First-principles data

crystal & symmetry & method & result \\
\hline
GaSI & Pca2$_1$ & r²SCAN+rVV10 & density of states effective mass of holes 4.0 mₑ; valence-band effective DOS at 300 K 2e+20 per cm³; ΔE(VB1–VB2) 0.00 eV \\
YSeCl & Pmmn & r²SCAN+D3(BJ) & energy at which optical absorption first reaches 10 per micrometre 3.414 eV; reflectance at 589 nm 16.64 %; index of refraction at 589 nm 2.378; 589 nm extinction coefficient 0.000; index of refraction at 193 nm 2.266; 193 nm extinction coefficient 1.131 \\